compound  symmetry  functional  calculated TASK band gap indirectness (E_dir − Eg) [eV]
disilver sulfide  Cmcm, orthorhombic  TASK  0.31
Lu2CI2  P-3m1, trigonal  TASK  0.65
SrGaAsO  P6_3mc, hexagonal  TASK  0.00
SrVSbO6  P312  TASK  0.12